SevenNet-0 (machine-learned potential) predicts that B1 PbTe has a volume of the conventional unit cell (8 atoms) of 283.3 Å³ and a volume per atom of 35.41 Å³.